Calculated properties

1. PtV (P4/nmm, #129): r2SCAN-L cell volume V 58.70 Å³, number of atoms in the cell 4